{"formula": "Al2ZrO5", "sg": "Pmmn", "xc": "r²SCAN", "E_form [eV per atom]": -3.36}